crystal	functional	remark	result
orthorhombic InBr (110)/monoclinic ZrO2 (11-1) stack	r2SCAN+rVV10 with HSE06 band edges	-	valence band offset (InBr relative to ZrO2) 3.00 eV; conduction band offset (InBr relative to ZrO2) -0.892 eV
I-42d CaGeN2(110) on R-3c Al2O3(11-23)	r2SCAN+rVV10 with HSE06 band edges	-	valence band offset (CaGeN2 relative to Al2O3) 1.85 eV; conduction band offset (CaGeN2 relative to Al2O3) -2.34 eV
orthorhombic CaSnO3 (001)/cubic BaSnO3 (110) stack	r2SCAN+rVV10 with dielectric-dependent hybrid r2SCAN band edges	this method missed its lab check	valence band offset (CaSnO3 relative to BaSnO3) -0.19 eV; conduction band offset (CaSnO3 relative to BaSnO3) 1.59 eV
skutterudite IrAs3 (110)/orthorhombic LaYO3 (100) stack	r2SCAN+rVV10 with HSE06 band edges	-	valence band offset (IrAs3 relative to LaYO3) 3.20 eV; conduction band offset (IrAs3 relative to LaYO3) -2.43 eV
rhombohedral BaSnF6 (10-10)/monoclinic HfZrO4 (001) [ferroelectric hafnia (100)] stack	r2SCAN+rVV10 with HSE06 band edges	-	valence band offset (BaSnF6 relative to HfZrO4) -3.32 eV; conduction band offset (BaSnF6 relative to HfZrO4) -1.29 eV
rutile-type CoF2 (100)/orthorhombic AlTaO4 (010) stack	r2SCAN+rVV10 with HSE06 band edges	-	valence band offset (CoF2 relative to AlTaO4) 0.198 eV; conduction band offset (CoF2 relative to AlTaO4) 0.183 eV
cubic BN (110)/monoclinic SrBiO3 (10-1) stack	r2SCAN+rVV10 with HSE06 band edges	-	valence band offset (BN relative to SrBiO3) -0.52 eV; conduction band offset (BN relative to SrBiO3) 4.18 eV
zircon-type NbBO4 (100)/orthorhombic BaPdS2 (110) stack	r2SCAN+rVV10 with HSE06 band edges	-	valence band offset (NbBO4 relative to BaPdS2) -3.40 eV; conduction band offset (NbBO4 relative to BaPdS2) -0.300 eV
NaCl-type LuN (100)/cubic Ca3SnO (100) stack	r2SCAN+rVV10 with HSE06 band edges	-	valence band offset (LuN relative to Ca3SnO) -2.14 eV; conduction band offset (LuN relative to Ca3SnO) -1.32 eV
orthorhombic perovskite CaMnO3 (010)/rhombohedral ZnSnF6 (01-12) stack	r2SCAN+rVV10 with HSE06 band edges	-	valence band offset (CaMnO3 relative to ZnSnF6) 1.95 eV; conduction band offset (CaMnO3 relative to ZnSnF6) -2.46 eV
P63/mmc WSe2(0001) on R-3m Bi2Te2S(0001)	r2SCAN+rVV10 with HSE06 band edges	-	valence band offset (WSe2 relative to Bi2Te2S) 0.336 eV; conduction band offset (WSe2 relative to Bi2Te2S) 1.52 eV
cubic TiPtSn (110)/cubic LaAlO3 (110) stack	r2SCAN+rVV10 with HSE06 band edges	-	valence band offset (TiPtSn relative to LaAlO3) 3.58 eV; conduction band offset (TiPtSn relative to LaAlO3) -0.09 eV
tetragonal CuAlSe2 (110)/cubic NaCl (110) stack	r2SCAN+rVV10 with HSE06 band edges	-	valence band offset (CuAlSe2 relative to NaCl) 3.56 eV; conduction band offset (CuAlSe2 relative to NaCl) -0.812 eV
cubic ZnTe (110)/β-SiB3 (010) stack	r2SCAN+rVV10 with HSE06 band edges	-	valence band offset (ZnTe relative to SiB3) 1.21 eV; conduction band offset (ZnTe relative to SiB3) 1.05 eV
ReO3-type ScF3 (110)/tetragonal Bi2O2Se (103) stack	r2SCAN+rVV10 with HSE06 band edges	-	valence band offset (ScF3 relative to Bi2O2Se) -5.37 eV; conduction band offset (ScF3 relative to Bi2O2Se) 2.48 eV
P-4m2 InGaAs2(100) [zincblende (110)] on I-42d AgInSe2(110)	hybrid DFT (HSE06)	not checked against measurements	valence band offset (InGaAs2 relative to AgInSe2) 0.56 eV; conduction band offset (InGaAs2 relative to AgInSe2) 0.26 eV
rhombohedral KLaTe2 (11-20)/trigonal La2O2Se (01-11) stack	r2SCAN+rVV10 with HSE06 band edges	-	valence band offset (KLaTe2 relative to La2O2Se) 0.664 eV; conduction band offset (KLaTe2 relative to La2O2Se) -0.638 eV
tetragonal MgSiAs2 (110)/tetragonal CuGaSe2 (110) stack	r2SCAN+rVV10 with HSE06 band edges	-	valence band offset (MgSiAs2 relative to CuGaSe2) -0.160 eV; conduction band offset (MgSiAs2 relative to CuGaSe2) 0.233 eV
cubic AlAs (100)/B3 BeTe (100) stack, coincidence cell 2	r2SCAN+rVV10 with dielectric-dependent hybrid r2SCAN band edges	-	valence band offset (AlAs relative to BeTe) -0.62 eV
orthorhombic Ta3I7 (110)/zircon-type NbBO4 (100) stack	r2SCAN+rVV10 with HSE06 band edges	-	valence band offset (Ta3I7 relative to NbBO4) 2.61 eV; conduction band offset (Ta3I7 relative to NbBO4) -0.45 eV
hexagonal SrIn2P2 (0001)/hexagonal CdS (10-10) stack	r2SCAN+rVV10 with HSE06 band edges	-	valence band offset (SrIn2P2 relative to CdS) 1.66 eV; conduction band offset (SrIn2P2 relative to CdS) 0.468 eV
rhombohedral NaInS2 (10-14)/hexagonal WSe2 (0001) stack	r2SCAN+rVV10 with HSE06 band edges	-	valence band offset (NaInS2 relative to WSe2) -0.874 eV; conduction band offset (NaInS2 relative to WSe2) 0.515 eV
orthorhombic Si2N2O (110)/cubic perovskite SrMnO3 (111) stack	r2SCAN+rVV10 with HSE06 band edges	-	valence band offset (Si2N2O relative to SrMnO3) 0.27 eV; conduction band offset (Si2N2O relative to SrMnO3) 4.97 eV
monoclinic TiS3 (101)/cubic In2O3 (100) stack, coincidence cell 2	r2SCAN+rVV10 with HSE06 band edges	-	valence band offset (TiS3 relative to In2O3) 2.14 eV; conduction band offset (TiS3 relative to In2O3) 0.626 eV